Crystal	Symmetry	System	Method	Thermoelectric power at 900 K and a carrier density of 1e+18 cm⁻³ [μV K⁻¹]	Thermoelectric power at 900 K and a carrier density of 1e+19 cm⁻³ [μV K⁻¹]	Thermoelectric power at 900 K and a carrier density of 1e+20 cm⁻³ [μV K⁻¹]	Thermoelectric power at 900 K and a carrier density of 1e+21 cm⁻³ [μV K⁻¹]
YZnAsO	P4/nmm	hole carriers	r2SCAN + SOC	716	518	321	134